Calculated properties

La₄Bi₂PN₂ (space group C2/m, monoclinic) was studied in r2SCAN+rVV10, where its ΔE_hull equals 105 meV per atom, its cohesive energy E_c equals 5.29 eV atom⁻¹, its DOS at the Fermi level equals 0.26 per eV per atom, its band value of the electronic specific heat coefficient equals 5.58 mJ/(mol K²), its ρ equals 6.40 g/cc and its formation energy with SOC equals -1.399 eV atom⁻¹.

Mg₈CoGa₂ (space group C2/m, monoclinic) was studied in r²SCAN, where its ΔE_hull equals 83 meV per atom, its cohesive energy E_c equals 2.21 eV atom⁻¹, its DOS at the Fermi level equals 0.35 per eV per atom, its band value of the electronic specific heat coefficient equals 9.0 mJ/(mol K²) and its ρ equals 3.02 g/cc.

ordered InSb₀.₅As₀.₅ (space group P4̄m2, tetragonal) was studied in r2SCAN+rVV10, where its ΔE_hull equals 23 meV per atom, its cohesive energy E_c equals 3.05 eV atom⁻¹, its DOS at the Fermi level equals 0.002 per eV per atom, its band value of the electronic specific heat coefficient equals 0.008 mJ/(mol K²), its ρ equals 5.65 g/cc and its formation energy with SOC equals -0.260 eV atom⁻¹.

Ca2CoPt4Ge3 (space group P-4m2) was studied in r²SCAN, where its ΔE_hull equals 44 meV per atom, its cohesive energy E_c equals 5.07 eV atom⁻¹, its DOS at the Fermi level equals 0.54 per eV per atom, its band value of the electronic specific heat coefficient equals 12.8 mJ/(mol K²), its ρ equals 10.36 g/cc and its formation energy with SOC equals -0.728 eV atom⁻¹.

Ag₄BrCl₆ (space group Cm, monoclinic) was studied in r2SCAN+rVV10, where its ΔE_hull equals 80 meV per atom, its cohesive energy E_c equals 2.50 eV atom⁻¹, its DOS at the Fermi level equals 0.60 per eV per atom, its band value of the electronic specific heat coefficient equals 15.4 mJ/(mol K²) and its ρ equals 4.34 g/cc.

Within r2SCAN+rVV10, Y2InTe4 (space group C2/m) is found to have a ΔE_hull of 95 meV per atom, a cohesive energy E_c of 4.28 eV atom⁻¹, a DOS at the Fermi level of 0.33 per eV per atom, a band value of the electronic specific heat coefficient of 5.46 mJ/(mol K²), a ρ of 5.65 g/cc and a formation energy with SOC of -1.226 eV atom⁻¹.

Within r²SCAN, MgFe₂RuC (space group P4/mmm, tetragonal) is found to have a ΔE_hull of 116 meV per atom, a cohesive energy E_c of 4.92 eV atom⁻¹, a DOS at the Fermi level of 0.32 per eV per atom, a band value of the electronic specific heat coefficient of 3.70 mJ/(mol K²) and a ρ of 6.75 g/cc.

Within r²SCAN, HfZnAl (space group Imma, orthorhombic) is found to have a ΔE_hull of 0.0 meV per atom, a cohesive energy E_c of 4.24 eV atom⁻¹, a DOS at the Fermi level of 0.51 per eV per atom, a band value of the electronic specific heat coefficient of 3.60 mJ/(mol K²), a ρ of 9.07 g/cc and a formation energy with SOC of -0.436 eV atom⁻¹.

Within r²SCAN, Ag₇SiF₁₂ (space group R3̄, rhombohedral) is found to have a ΔE_hull of 69 meV per atom, a cohesive energy E_c of 3.47 eV atom⁻¹, a DOS at the Fermi level of 0.23 per eV per atom, a band value of the electronic specific heat coefficient of 11.0 mJ/(mol K²) and a ρ of 5.79 g/cc.

Ba₅Au₂Ga (space group I4/mcm, tetragonal) was studied in r²SCAN, where its ΔE_hull equals 29 meV per atom, its cohesive energy E_c equals 3.00 eV atom⁻¹, its DOS at the Fermi level equals 0.81 per eV per atom, its band value of the electronic specific heat coefficient equals 15.20 mJ/(mol K²), its ρ equals 6.16 g/cc and its formation energy with SOC equals -0.520 eV atom⁻¹.

MgNi₁₅Sn₄ (space group P4/mmm, tetragonal) was studied in r²SCAN, where its ΔE_hull equals 26 meV per atom, its cohesive energy E_c equals 4.33 eV atom⁻¹, its DOS at the Fermi level equals 0.59 per eV per atom, its band value of the electronic specific heat coefficient equals 28.0 mJ/(mol K²), its ρ equals 9.24 g/cc and its formation energy with SOC equals -0.106 eV atom⁻¹.

Ce₇O₁₂ (space group R3̄, rhombohedral) was studied in r2SCAN+U, where its ΔE_hull equals 0.0 meV per atom, its DOS at the Fermi level equals 1.37 per eV per atom, its band value of the electronic specific heat coefficient equals 61.2 mJ/(mol K²) and its ρ equals 6.54 g/cc.

MoPd₄Pt₄ (space group I4/mmm, tetragonal) was studied in r²SCAN, where its ΔE_hull equals 9 meV per atom, its cohesive energy E_c equals 5.13 eV atom⁻¹, its DOS at the Fermi level equals 0.76 per eV per atom, its band value of the electronic specific heat coefficient equals 16.02 mJ/(mol K²), its ρ equals 16.02 g/cc and its formation energy with SOC equals -0.151 eV atom⁻¹.

La₃Co₇Cu₂ (space group R3̄m, rhombohedral) was studied in r²SCAN, where its ΔE_hull equals 84 meV per atom, its cohesive energy E_c equals 4.38 eV atom⁻¹, its DOS at the Fermi level equals 0.60 per eV per atom, its band value of the electronic specific heat coefficient equals 17.0 mJ/(mol K²) and its ρ equals 8.25 g/cc.

Within r²SCAN, Sc4CuAu2Zn (space group R-3m) is found to have a ΔE_hull of 10 meV per atom, a cohesive energy E_c of 4.14 eV atom⁻¹, a DOS at the Fermi level of 0.60 per eV per atom, a band value of the electronic specific heat coefficient of 11.36 mJ/(mol K²), a ρ of 7.85 g/cc and a formation energy with SOC of -0.629 eV atom⁻¹.

Within r²SCAN, SrAlSn (space group P6₃/mmc, hexagonal) is found to have a ΔE_hull of 1 meV per atom, a cohesive energy E_c of 3.41 eV atom⁻¹, a DOS at the Fermi level of 0.16 per eV per atom, a band value of the electronic specific heat coefficient of 1.14 mJ/(mol K²), a ρ of 4.48 g/cc and a formation energy with SOC of -0.530 eV atom⁻¹.